First-principles data

With r²SCAN+U, we obtain for monoclinic NiSeO2 (Pm, no. 6) (remark: has imaginary modes) a lowest phonon frequency ω_min (imaginary shown as negative) of -94 cm-1.

Calculations on triclinic MnSnF4 (P-1, no. 2) with r²SCAN+U (remark: has imaginary modes) yield a lowest phonon frequency ω_min (imaginary shown as negative) of -13 cm-1, a maximum phonon wavenumber of 486 cm-1 and a highest longitudinal-optic mode frequency at the Brillouin zone centre of 484 cm-1.

With r²SCAN, we obtain for PrAlO3 (Pm-3m) (remark: has imaginary modes) a lowest phonon frequency ω_min (imaginary shown as negative) of -163 cm-1, a maximum phonon wavenumber of 808 cm-1 and a highest longitudinal-optic mode frequency at the Brillouin zone centre of 766 cm-1.

Calculations on tetragonal Sr3FeO4F (I4/mcm, no. 140) with r²SCAN+U (remark: has imaginary modes) yield a lowest phonon frequency ω_min (imaginary shown as negative) of -61 cm-1, a maximum phonon wavenumber of 701 cm-1 and a highest longitudinal-optic mode frequency at the Brillouin zone centre of 696 cm-1.

Calculations on trigonal Sr3MgSi2O8 (P-3m1, no. 164) with r²SCAN (remark: has imaginary modes) yield a lowest phonon frequency ω_min (imaginary shown as negative) of -69 cm-1, a maximum phonon wavenumber of 1118 cm-1 and a highest longitudinal-optic mode frequency at the Brillouin zone centre of 1118 cm-1.

With r²SCAN, we obtain for rhombohedral Ba3Gd4O9 (R3, no. 146) (remark: has imaginary modes) a lowest phonon frequency ω_min (imaginary shown as negative) of -12 cm-1 and a maximum phonon wavenumber of 644 cm-1.

Calculations on hexagonal HfIrSn (P-62m, no. 189) with r²SCAN (remark: has imaginary modes) yield a lowest phonon frequency ω_min (imaginary shown as negative) of -81 cm-1 and a maximum phonon wavenumber of 236 cm-1.